DFT results

SrCaGeO₄ in Cmcm, #63 was studied in MACE-MPA-0 (machine-learned potential), where its unit cell volume equals 358.4 Å³, its number of formula units Z equals 4 and its volume per atom equals 12.80 Å³.
Within AM05, Pt2AlGaGe2 in P-4m2 is found to have a unit cell volume (6 atoms) of 104.4 Å³.
In4AlGaSe3S3 in Cm was studied in LDA, where its unit cell volume equals 551.1 Å³ and its number of atoms in the cell equals 24.
Pd₆BiTe₂ in I4mm, #107 was studied in GGA-PBEsol, where its unit cell volume equals 343.0 Å³, its number of formula units Z equals 2 and its volume per atom equals 19.06 Å³.
Within PET-OMat-S (machine-learned potential), bismuth selenide (Bi₂Se₃) in P2₁/m, #11 is found to have a unit cell volume of 328.0 Å³ and a number of atoms in the cell of 10.
ScTaCN in P4/nmm, #129 was studied in r²SCAN, where its unit cell volume equals 89.36 Å³, its number of atoms in the cell equals 8 and its volume per atom equals 11.17 Å³.
LiTaSe2 in R-3m was studied in HSE06, where its unit cell volume (hexagonal axes, 24 atoms) equals 427.9 Å³.
In₂SeS in P6̄m2, #187 was studied in SevenNet-l3i5+D3(BJ) (machine-learned potential), where its unit cell volume (8 atoms) equals 224.7 Å³.
Na₇VO₆ in Pna2₁, #33 was studied in r²SCAN, where its unit cell volume equals 786.8 Å³, its number of atoms in the cell equals 56 and its volume per atom equals 14.05 Å³.
CuHg2GaTe4 in I-42m was studied in LDA, where its unit cell volume equals 479.9 Å³ and its number of formula units Z equals 2.
Within HSE06, Na₂ZnSnSe₄ in I4̄2m, #121 is found to have a unit cell volume of 391.4 Å³ and a number of formula units Z of 2.
V₃IrGeSi₃ in R3, #146 was studied in GGA-PBEsol, where its unit cell volume (hexagonal axes) equals 316.9 Å³, its number of formula units Z equals 3 and its volume per atom equals 13.20 Å³.